Q: What does DFT-r2SCAN give for AlPu₃S₆ (Cmc2₁)?
A: The electron density-of-states effective mass is 8.3 m_0, the conduction band effective density of states Nc at room temperature is 6e+20 cm⁻³, the energy separation to the next conduction band of the same spin is 0.00 eV, the hole effective mass mp* is 28 m_0, the hole density-of-states effective mass is 11 m_0 and the effective density of states for holes at room temperature is 9.4e+20 cm⁻³.

Task: estimate the r²SCAN+rVV10 result for Mg₂CdZnSe₄ (I-42m).
Answer: electron density-of-states effective mass 0.17 m_0, conduction band effective density of states Nc at room temperature 1.8e+18 cm⁻³, energy offset of the second conduction band from the first 1.27 eV, hole effective mass mp* 0.97 m_0, hole density-of-states effective mass 2.5 m_0 and effective density of states for holes at room temperature 1e+20 cm⁻³

Task: estimate the r²SCAN+rVV10 result for Cs3KAu2Bi2 (Pm).
Answer: electron density-of-states effective mass 0.31 m_0, conduction band effective density of states Nc at room temperature 4.3e+18 cm⁻³, energy offset of the second conduction band from the first 0.33 eV, hole effective mass mp* 2.1 m_0, hole density-of-states effective mass 2.1 m_0 and effective density of states for holes at room temperature 7.8e+19 cm⁻³

Task: estimate the DFT-r2SCAN result for Cs2RbHfOF5 (I4mm).
Answer: electron density-of-states effective mass 0.48 m_0, conduction band effective density of states Nc at room temperature 8.3e+18 cm⁻³, energy offset of the second conduction band from the first 0.86 eV, hole effective mass mp* 6.1 m_0, hole density-of-states effective mass 20 m_0 and effective density of states for holes at room temperature 2.3e+21 cm⁻³

Task: estimate the r²SCAN+rVV10 result for SrY₂S₄ (Cmcm).
Answer: electron density-of-states effective mass 0.66 m_0, conduction band effective density of states Nc at room temperature 1.4e+19 cm⁻³, energy offset of the second conduction band from the first 0.15 eV, hole effective mass mp* 1.1 m_0, hole density-of-states effective mass 1.6 m_0 and effective density of states for holes at room temperature 4.9e+19 cm⁻³

Task: estimate the DFT-r2SCAN result for CaPbGa₄O₈ (Imm2).
Answer: electron density-of-states effective mass 1.9 m_0, conduction band effective density of states Nc at room temperature 6.6e+19 cm⁻³, energy offset of the second conduction band from the first 0.98 eV, hole effective mass mp* 2.4 m_0, hole density-of-states effective mass 3.4 m_0 and effective density of states for holes at room temperature 1.6e+20 cm⁻³

Task: estimate the DFT-r2SCAN result for CeTi₂O₆ (C2/c).
Answer: electron density-of-states effective mass 35 m_0, conduction band effective density of states Nc at room temperature 5.3e+21 cm⁻³, energy offset of the second conduction band from the first 0.00 eV, hole effective mass mp* 3.7 m_0, hole density-of-states effective mass 5.8 m_0 and effective density of states for holes at room temperature 3.5e+20 cm⁻³

Q: What does r²SCAN+U give for FeScF₅ (P2₁/c)?
A: The electron density-of-states effective mass is 19 m_0, the conduction band effective density of states Nc at room temperature is 2.1e+21 cm⁻³, the energy separation to the next conduction band of the same spin is 0.04 eV, the hole density-of-states effective mass is 23 m_0, the effective density of states for holes at room temperature is 2.9e+21 cm⁻³ and the energy separation to the next valence band of the same spin is 0.04 eV.

Task: estimate the DFT-r2SCAN result for CaPdPt₂O₆ (Cmmm).
Answer: electron density-of-states effective mass 3.5 m_0, conduction band effective density of states Nc at room temperature 1.6e+20 cm⁻³, energy offset of the second conduction band from the first 0.34 eV, hole effective mass mp* 1.6 m_0, hole density-of-states effective mass 4.5 m_0 and effective density of states for holes at room temperature 2.4e+20 cm⁻³

Q: What does r²SCAN+rVV10 give for demicheleite-(Cl) (bismuth thiochloride) (Pnma)?
A: The electron density-of-states effective mass is 1.1 m_0, the conduction band effective density of states Nc at room temperature is 2.9e+19 cm⁻³, the energy offset of the second conduction band from the first is 0.39 eV, the hole effective mass mp* is 0.94 m_0, the hole density-of-states effective mass is 1.5 m_0 and the effective density of states for holes at room temperature is 4.8e+19 cm⁻³.

Q: What does DFT-r2SCAN give for beta-RbNdMo₂O₈?
A: The electron density-of-states effective mass is 3.3 m_0, the conduction band effective density of states Nc at room temperature is 1.5e+20 cm⁻³, the energy offset of the second conduction band from the first is 0.00 eV, the hole effective mass mp* is 4.4 m_0, the hole density-of-states effective mass is 7.8 m_0 and the effective density of states for holes at room temperature is 5.5e+20 cm⁻³.

Task: estimate the DFT-r2SCAN result for Na₃Cu(CO₃)(PO₄) (P2₁/m).
Answer: electron density-of-states effective mass 10 m_0, conduction band effective density of states Nc at room temperature 8.5e+20 cm⁻³, energy separation to the next conduction band of the same spin 0.08 eV, hole effective mass mp* 6.2 m_0, hole density-of-states effective mass 6.2 m_0 and effective density of states for holes at room temperature 3.9e+20 cm⁻³